DFT results

NaV2HO2 (P-3m1) by r2SCAN meta-GGA → volume of the unit cell 52.62 Å³, number of atoms in the cell 6
W3CrMn8 (P3m1) by MACE-MPA-0 (machine-learned potential) → volume of the unit cell 148.4 Å³, number of formula units Z 1
La2MgPt4Sn3 (P-4m2) by r2SCAN meta-GGA → volume of the unit cell 224.3 Å³, number of formula units Z 1, volume per atom 22.43 Å³
CaRh3SnGe (P-6m2) by GGA-PBEsol → volume of the unit cell 108.8 Å³, number of atoms in the cell 6
GeZrO4 (Cmmm) by SevenNet-0 (machine-learned potential) → volume of the unit cell 138.0 Å³, number of formula units Z 2
Ag2SiSe2S (Cmc21) by HSE06 hybrid DFT → volume of the unit cell 568.2 Å³, number of atoms in the cell 24, volume per atom 23.67 Å³
Hg2PBr (R3m) by DFT-LDA → volume of the unit cell (hexagonal axes) 332.2 Å³, number of formula units Z 3
SiS2 (P21/c) by r2SCAN+rVV10 → volume of the unit cell (12 atoms) 273.7 Å³
cristobalite-like GeSe2 (I-42d) by r2SCAN meta-GGA → volume of the unit cell (Z = 4) 338.0 Å³
Au4AgIn (Cmmm) by HSE06 hybrid DFT → volume of the unit cell 218.9 Å³, number of atoms in the cell 12
TlLuS2 (R-3m) by r2SCAN+rVV10 → volume of the unit cell (hexagonal axes) 295.0 Å³, number of atoms in the cell 12, volume per atom 24.58 Å³
Ti6Al2O (Fm-3m) by r2SCAN meta-GGA → volume of the unit cell (36 atoms) 539.6 Å³, volume per atom 14.99 Å³